* PaRe<sub>2</sub> (space group I4<sub>1</sub>/amd, No. 141): DFT (PBEsol) thermal pressure coefficient at 300 K (PBEsol) 3.38 MPa/K, absolute value of the average CLTE at 300 K, calculated with PBEsol 4.7 10⁻⁶/K
* YThCTe (space group R3m): DFT (PBEsol) thermal pressure coefficient at 300 K (PBEsol) 2.62 MPa/K, PBEsol magnitude of the thermal pressure coefficient αK_T at T = 300 K 2.62 MPa/K
* AuCu3-type TmTl<sub>3</sub>: DFT (PBEsol) thermal pressure coefficient at 300 K (PBEsol) 3.65 MPa/K, (∂T/∂P)_S at 300 K from PBEsol 11.5 K/GPa
* NbW<sub>3</sub> (space group P4/mmm, No. 123): DFT (PBEsol) thermal pressure coefficient at 300 K (PBEsol) 3.89 MPa/K, absolute value of the average CLTE at 300 K, calculated with PBEsol 4.6 10⁻⁶/K
* PmErIn2 (space group Fm-3m): DFT (PBEsol) thermal pressure coefficient at 300 K (PBEsol) 2.69 MPa/K, (∂T/∂P)_S at 300 K from PBEsol 8.1 K/GPa
* NdOs2B2 (space group Fddd): DFT (PBEsol) thermal pressure coefficient at 300 K (PBEsol) 2.65 MPa/K, absolute value of the average CLTE at 300 K, calculated with PBEsol 4.3 10⁻⁶/K
* B1 yttrium monosulphide: DFT (PBEsol) thermal pressure coefficient at 300 K (PBEsol) 3.36 MPa/K, PBEsol magnitude of the thermal pressure coefficient αK_T at T = 300 K 3.36 MPa/K
* molybdenum dihydride (space group P6<sub>3</sub>mc, No. 186): DFT (PBEsol) thermal pressure coefficient at 300 K (PBEsol) 3.22 MPa/K, absolute value of the average CLTE at 300 K, calculated with PBEsol 5.3 10⁻⁶/K